According to r²SCAN, LaNiCu2Zn (Imm2, #44) has a g(EF) of 0.50 per eV per atom. According to r²SCAN, Ba3B2S6 (C2/c, #15) has a volumetric mass density of 3.52 g/cm^3, an energy relative to the most stable decomposition products of 3 meV per atom and a cohesive energy of 4.96 eV per atom. At the r²SCAN level, La3Cr2N6 (I4/mmm) shows a g(EF) of 0.37 per eV per atom. According to r²SCAN, SrTa2O6 (C2/m, #12) has a bulk modulus B0 of 102 GPa. At the r²SCAN level, NiRuZnGe (F-43m, #216) shows a plasma energy of 5.23 eV, a vF,rms of 5.42 ×10⁵ m/s and an interconnect figure of merit ρλ of 11.5 ×10⁻¹⁶ Ω m². At the r²SCAN level, Sc3Pd4In4 (Immm, #71) shows a ħω_p (intraband, unscreened) of 3.57 eV, a smallest principal value of unscreened ħω_p of 2.73 eV, a lowest plasmon energy of 11.48 eV, a LSPR quality factor −ε′/ε″ (λ = 633 nm) of 0.44, a solar absorptance of an opaque sample of 37 % and a T_lum (film thickness 10 nm) of 32 %. At the r²SCAN+rVV10 shifted to the HSE06 gap level, C18H18Eu2N2O22 (P-1) shows a static index of refraction (electronic only) of 1.68, an ε∞ of 2.82, an index of refraction n for 589 nm light of 1.72, an optical birefringence (λ → ∞) of 0.206, a Δn at 589 nm of 0.219 and an Abbe's number of 15. At the r²SCAN level, Hf10Ga6N (P-31m) shows a bulk modulus B0 of 138 GPa. At the r²SCAN+U+rVV10 level, Cs2CuMnCl6 (P4/nmm, #129) (at 300 K) shows an ω at 50% κph accumulation of 38 1/cm and an ω at 90% κph accumulation of 101 1/cm. According to r²SCAN+rVV10, In(SeH)Se (Pc, #7) has an occupied Se 4p band center relative to the valence band maximum of -2.61 eV. At the HSE06 level, ZnNiF4 (P-1, #2) shows a theoretical band-gap energy of 5.45 eV. According to r²SCAN+U shifted to the HSE06 gap, CaLa2Cr2Ti2O12 (C2) has a theoretical onset–gap separation (E_onset − E_gap) of 0.10 eV, a direct-transition absorption onset at α = 10 × 10⁴ cm⁻¹ of 2.82 eV, an absorption coefficient at 589 nm from direct transitions of 2.9 per μm and an ideal solar cell efficiency for a 0.5 μm thick absorber with direct absorption only of 24.1 %.